r2SCAN run on AlHfBO5 (C2/m) finished: energy of formation = -3.22 eV/atom
N12 run on intermetallic CuSn₄ (P4/nbm) (remark: doubtful: it includes the strain energy of another functional's geometry) finished: energy of formation = -0.09 eV/atom
r2SCAN run on CeNpN3 (Pnma) finished: energy of formation = -1.54 eV/atom
r²SCAN+rVV10 run on C₂₀H₂₆CdN₄O₁₂S₂ (P-1) finished: energy of formation = -0.48 eV/atom
r2SCAN run on barium gallium silicide BaGaSi (P6₃/mmc) finished: energy of formation = -0.56 eV/atom
r²SCAN+U run on CaFeNbO₆Sr (F-43m) finished: energy of formation = -2.89 eV/atom
r2SCAN run on cubic CaMn₇O₁₂ finished: energy of formation = -2.23 eV/atom
MACE-MPA-0 (machine-learned potential) run on niobium titanium germanide NbTiGe (I4/mmm) finished: energy of formation = -0.52 eV/atom
r²SCAN+rVV10 run on indium selenide InSe (C2/m) finished: energy of formation = -0.63 eV/atom; vs lab value: InSe (phase not stated): formation enthalpy = -28.2 kcal/mol (298 K, combustion calorimetry)
r2SCAN run on HfTi3Mn8 (P3m1) finished: energy of formation = -0.15 eV/atom
r2SCAN run on NaO₆RhSmTa (P2₁/m) finished: energy of formation = -2.64 eV/atom
PBEsol run on silver chromium nickel telluride AgCr₄NiTe₈ (F-43m) finished: energy of formation = -0.13 eV/atom
HSE06 run on LuInC3N6 (R3c) finished: energy of formation = -0.39 eV/atom
r2SCAN run on Y3Ag2AuCu3In3 (Imm2) finished: energy of formation = -0.43 eV/atom
r2SCAN run on ScNi8 (I4/mmm) finished: energy of formation = -0.12 eV/atom
r2SCAN run on MgNa₂S₃SeZr (P1) finished: energy of formation = -1.66 eV/atom
HSE06 run on nickel iron gallium nitride Ni₂FeGaN (P4/mmm) finished: energy of formation = -0.21 eV/atom
r²SCAN-L run on titanium cobalt nickel germanide TiCoNi₂Ge₂ (P4mm) (remark: doubtful: it includes the strain energy of another functional's geometry) finished: energy of formation = -0.27 eV/atom
r2SCAN run on intermetallic IrCuIn₂ (Amm2) finished: energy of formation = -0.09 eV/atom
optB88-vdW run on CaMg2Cu2 (I4/mmm) finished: energy of formation = -0.15 eV/atom
r2SCAN run on SnPtS2Se2 (C2) (remark: doubtful: it includes the strain energy of another functional's geometry) finished: energy of formation = -0.17 eV/atom
r2SCAN run on intermetallic Zn₅GaAl₆ (P2/m) finished: energy of formation = 0.06 eV/atom
r²SCAN+rVV10 run on TaNb2S2Se4 (P3m1) finished: energy of formation = -1.05 eV/atom
r2SCAN run on rubidium gadolinium copper sulfide Rb₂Gd₄Cu₄S₉ (C2/m) finished: energy of formation = -1.62 eV/atom